DFT (r2SCAN) gives MgBe4S5 (#82) a unit cell volume (20 atoms) of 317.4 Å³.
r²SCAN+D3(BJ)-ATM gives CsVI3 (#194) (remark: not the ground state) a unit cell volume (10 atoms) of 393.0 Å³.